Computed values

crystal  symmetry  method  computed layer band gap [eV]
silicon disulfide  No. 14  HSE  4.43
InS₃Sn  No. 162  HSE  1.84